{"compound": "RaEuZr2O6", "space_group": "P4/mmm", "method": "r2SCAN meta-GGA", "density-of-states mass of conduction electrons [m_0]": 0.62, "effective DOS Nc (T = 300 K) [cm^-3]": 1.2e+19, "ΔE to next CB (same spin) [eV]": 0.00, "energy of the opposite-spin conduction band minimum above the CBM [eV]": 0.11, "mdh* [m_0]": 48, "effective density of states in the valence band at 300 K [cm^-3]": 8.3e+21}